We ran r2SCAN+rVV10 on tetragonal Ba7Bi2SbO2 (I4/mmm) (remark: metallic, and in good metals electrons carry most of the heat) and found that its B/G is 1.96, its longitudinal sound velocity vL is 3.24 km s⁻¹, its S-wave velocity VS is 1.79 km s⁻¹, its Debye velocity is 1.99 km s⁻¹, its TD is 182 K and its minimum lattice thermal conductivity is 0.36 W m-1 K-1.

We ran a fit to the RPA's screening (on r2SCAN's bands) on cubic Cs2BaMgH6 (Fm-3m) and found that its screening wavenumber is 1.17 Å⁻¹.

We ran r2SCAN+rVV10 on orthorhombic C6H4CuN4O2 (P2_12_12_1) and found that its E_hull is 315 meV atom⁻¹, its cohesive energy Ec is 5.07 eV per atom and its crystallographic density Dx is 2.09 g/cm^3.

When monoclinic CaI2·2H2O (C2/m) is calculated with r2SCAN+rVV10, the 2p orbital population per O atom (occupied states) is 5.1, the occupied O 2p band center relative to the valence band maximum is -4.86 eV, the 1s orbital population per H atom (occupied states) is 0.4, the occupied H 1s band center relative to the valence band maximum is -7.71 eV, the 5p orbital population per I atom (occupied states) is 5.7 and the occupied I 5p band center relative to the valence band maximum is -0.88 eV.

When Br substituting for Se (next to 1 Mo and 2 W) in W2TiMoSe8 (Pmm2) (1 in 16) is calculated with GFN1-xTB (tight binding), the density of states N(E) averaged over approximately EF ± 0.4 eV is 0.399 states/eV per atom.

We ran r²SCAN on rhombohedral ScNbNi2Sn2 (R3m) and found that its formation energy is -0.58 eV per atom.

We ran r2SCAN+rVV10 on P4/nmm LaCuOSe(102) on F-43m AlAs(110) and found that its work of separation is 1.10 J/m^2, its closest atomic contact across the interface is 1.81 Å and its interfacial dipole is -1.22 eV.

We ran GGA-PBEsol on trigonal Nb3Co8Pt (P3m1) (external pressure of 6 GPa) and found that its total magnetic moment per atom is 0.13 μB/atom.

We ran HSE06+SOC on electrons in tetragonal Ag2MgTiSe4 (I-4) and found that its thermoelectric power at 900 K and a carrier density of 1e+18 cm⁻³ is -744 μV/K, its thermoelectric power at 900 K and a carrier density of 1e+19 cm⁻³ is -546 μV/K, its thermoelectric power at 900 K and a carrier density of 1e+20 cm⁻³ is -348 μV/K and its thermoelectric power at 900 K and a carrier density of 1e+21 cm⁻³ is -158 μV/K.

When a (11-20) film of Y3C2 (~7 Å thick, outermost Y replaced by Lu) is calculated with rev-vdW-DF2, the density of states N(E) averaged over approximately EF ± 0.2 eV is 0.405 states/eV per atom.

We ran r2SCAN+rVV10 with HSE06 band edges on a missing S atom in monoclinic Ba6Te3SeS2 (C2/m) (remark: further charges may be stable) and found that its FWHM at room temperature of the luminescence from electron capture by a centre of charge +2 is 0.34 eV.

When N on O's site in CaBi2O4 (C2/c) (site 8f at 0.22 0.18 0.16) is calculated with r2SCAN with HSE06 band edges, the FWHM at room temperature of the luminescence from electron capture by a centre of charge 0 is 0.54 eV.